Calculated properties

MACE-MPA-0 (machine-learned potential) gives CdZn2O3 in P3m1 a cell volume (Z = 1) of 82.94 Å³.
rev-vdW-DF2 gives CsErZnSe3 in Cmcm a cell volume (Z = 4) of 701.5 Å³ and a volume per atom of 29.23 Å³.
PBE gives CsCl-type TlI a cell volume (2 atoms) of 78.04 Å³ and a volume per atom of 39.02 Å³.
PET-OMat-S (machine-learned potential) gives D022 TaNi<sub>3</sub> in I4/mmm, #139 a cell volume of 98.49 Å³ and a number of atoms in the cell of 8.